Computed values

With DFT-r2SCAN, we obtain for the (001) surface of Ge2NdRh2 [I4/mmm, #139] (terminated by a half-occupied layer of Nd over Ge) a work function Φ of 2.35 eV. Calculations on Ag4CdSc8Zn3 [Fmm2, #42] with PET-OMat-S (machine-learned potential) yield a vt (polycrystal) of 2.409 km/s and a Debye temperature (elastic) of 295.3 K. Calculations on Al2GeMn [Cmcm, #63] with DFT-r2SCAN yield a rigidity modulus of 73 GPa and an elastic modulus (E) of 177 GPa. Calculations on AlCaCu2Ga [Imm2, #44] with DFT-r2SCAN yield a volume of 17.5 Å³/atom. Calculations on zinc sulphide [P3m1, #156] (for T = 600 K) with DFT-r2SCAN yield a 50% quantile of the κL-weighted phonon frequency distribution of 62 cm^-1 and a 90% quantile of the κL-weighted phonon frequency distribution of 115 cm^-1. Calculations on Cs2F6NaPb [Fm-3m, #225] with DFT-HSE06 yield a largest sphere-integrated Pb moment magnitude of 0.19 Bohr magnetons and a largest sphere-integrated F moment magnitude of 0.10 Bohr magnetons. With DFT-HSE06, we obtain for the Ti self-interstitial in Hf3O8Ti [P-1, #2] a transition level ε(+4/+3) measured from the VBM of 2.05 eV, a transition level ε(+4/+3) measured down from the CBM of 2.61 eV, a transition level ε(+3/+2) measured from the VBM of 2.99 eV and a transition level ε(+3/+2) measured down from the CBM of 1.67 eV. With r²SCAN with HSE06 band edges, we obtain for Li on Zn's site in Mg2ZnP2 [P3m1] (in the growth that favours it most) a ΔEf(q = 0) with the Fermi energy at the VBM of 1.08 eV and a ΔEf(q = -1) with the Fermi energy at the VBM of 1.09 eV. With r²SCAN with hybrid band edges, we obtain for amorphous Sr0.6La0.4O0.87N0.22 on GaN (remark: a learned potential made the glass; this method failed a lab check: barrier for electrons) an electron injection barrier of 0.138 eV. With DFT-r2SCAN, we obtain for HfN5Y4 [I4, #79] a rigidity modulus of 138 GPa, an elastic modulus (E) of 330 GPa, a Poisson's ratio of 0.20, a crystal density of 7.22 g/cc, a bulk modulus of elasticity of 180 GPa and an elastic anisotropy index Aᵁ of 0.01. Calculations on Pt3Rh on amorphous SiO2 with r²SCAN with HSE06 band edges (remark: a learned potential made the glass; doubtful) yield a p-SBH of 4.071 eV. With DFT-r2SCAN, we obtain for Mg2NiP [Amm2, #38] a width of the energy range where the principal components of Re ε differ in sign of 0.00 eV and a mean imaginary part of the interband dielectric function from 800 to 2500 nm of 29. With r²SCAN+rVV10, we obtain for Cd(0001) bonded to CeO2(111) (remark: this method failed a lab check: a work of adhesion's change between two substrates) an interface separation energy of 0.79 J m-2, a work of adhesion (limited to the metal's work of cohesion) of 0.79 J m-2 and a Young's contact angle of 45 °. With DFT-r2SCAN, we obtain for Ag2AuMg4Pd [R-3m, #166] a NN Mg–Ag separation of 2.76 Å, a NN Mg–Pd separation of 2.81 Å and a NN Mg–Au separation of 2.82 Å. With DFT-r2SCAN, we obtain for strontium aluminosilicate [P-3c1, #165] a principal EFG component Vzz at the Sr site of -0.71 ×10²¹ V/m², a Sr-site field-gradient asymmetry parameter of 0.00, a Sr quadrupolar coupling constant CQ (absolute value) of 5.23 MHz, a highest nuclear quadrupole resonance frequency of strontium of 0.872 MHz, a principal EFG component Vzz at the Al site of -0.95 ×10²¹ V/m² and an Al-site field-gradient asymmetry parameter of 0.00. Calculations on Ag2O5Te [Cc, #9] with DFT-r2SCAN yield a rigidity modulus of 34.3 GPa, an elastic modulus (E) of 91.3 GPa, a Poisson's ratio of 0.33, a crystal density of 6.47 g/cc, a bulk modulus of elasticity of 88.6 GPa and an elastic anisotropy index Aᵁ of 3.6.